First-principles data

* Fe2Ni5Si in Pbam: HSE06 computed band gap 0.00 eV
* V-phase Nb4Ni4Si7: HSE06 computed band gap 0.00 eV
* Ba2SiSe4 in Ama2: HSE06 computed band gap 3.48 eV
* C14H15BrO3 in P21: HSE06 computed band gap 4.17 eV
* Ba2N2Cl in C2/c: r²SCAN computed band gap 0.00 eV
* ReTe2Cl12 in P-1, -2.4% [001] uniaxial strain: evGW0@r2SCAN computed band gap 2.90 eV
* TiNb2O7 in Cm: HSE06 computed band gap 2.79 eV
* YGa2 in P6/mmm: r2SCAN+rVV10 computed band gap 0.00 eV; vs lab value: band gap = 0 eV (C32, a metal, no gap)